DFT results

Pd1 Pt6 Ta2 (C2/m, monoclinic)
functional: r2SCAN
E<sub>hull</sub>: 70 meV/atom
energy of cohesion: 6.63 eV per atom
DOS at E<sub>F</sub>: 0.47 per eV per atom
γ<sub>bare</sub>: 9.90 mJ/(mol K²)
crystallographic density D<sub>x</sub>: 19.4 g/cm^3
ΔH<sub>f</sub> (incl. SOC): -0.608 eV per atom

Au5 Ca2 Ga3 (Cmc2<sub>1</sub>, orthorhombic)
functional: r2SCAN
E<sub>hull</sub>: 45 meV/atom
energy of cohesion: 3.54 eV per atom
DOS at E<sub>F</sub>: 0.35 per eV per atom
γ<sub>bare</sub>: 8.3 mJ/(mol K²)
crystallographic density D<sub>x</sub>: 10.72 g/cm^3
ΔH<sub>f</sub> (incl. SOC): -0.575 eV per atom

EuAu5 (P6/mmm)
functional: r2SCAN
E<sub>hull</sub>: 4 meV/atom
energy of cohesion: 3.69 eV per atom
DOS at E<sub>F</sub>: 0.41 per eV per atom
γ<sub>bare</sub>: 5.76 mJ/(mol K²)
crystallographic density D<sub>x</sub>: 14.97 g/cm^3
ΔH<sub>f</sub> (incl. SOC): -0.487 eV per atom

Mg3 Mn1 N8 Ta3 (R-3m, rhombohedral)
functional: r2SCAN
E<sub>hull</sub>: 83 meV/atom
energy of cohesion: 5.83 eV per atom
DOS at E<sub>F</sub>: 0.16 per eV per atom
γ<sub>bare</sub>: 5.7 mJ/(mol K²)
crystallographic density D<sub>x</sub>: 8.08 g/cm^3
ΔH<sub>f</sub> (incl. SOC): -1.126 eV per atom

Ru1 Ti4 Zn3 (P4/mmm, tetragonal)
functional: r2SCAN
E<sub>hull</sub>: 35 meV/atom
energy of cohesion: 4.05 eV per atom
DOS at E<sub>F</sub>: 0.33 per eV per atom
γ<sub>bare</sub>: 6.16 mJ/(mol K²)
crystallographic density D<sub>x</sub>: 6.75 g/cm^3

YPd6Sb (P4/mmm)
functional: r2SCAN
E<sub>hull</sub>: 46 meV/atom
energy of cohesion: 4.52 eV per atom
DOS at E<sub>F</sub>: 0.41 per eV per atom
γ<sub>bare</sub>: 7.76 mJ/(mol K²)
crystallographic density D<sub>x</sub>: 10.58 g/cm^3
ΔH<sub>f</sub> (incl. SOC): -0.602 eV per atom

YPtSn2 (Cmcm)
functional: r2SCAN
E<sub>hull</sub>: 148 meV/atom
energy of cohesion: 4.82 eV per atom
DOS at E<sub>F</sub>: 0.30 per eV per atom
γ<sub>bare</sub>: 2.88 mJ/(mol K²)
crystallographic density D<sub>x</sub>: 9.15 g/cm^3
ΔH<sub>f</sub> (incl. SOC): -0.725 eV per atom

Ag1 La4 Mg1 (P4/mmm, tetragonal)
functional: r2SCAN
E<sub>hull</sub>: 12 meV/atom
energy of cohesion: 3.51 eV per atom
DOS at E<sub>F</sub>: 0.92 per eV per atom
γ<sub>bare</sub>: 13.02 mJ/(mol K²)
crystallographic density D<sub>x</sub>: 5.86 g/cm^3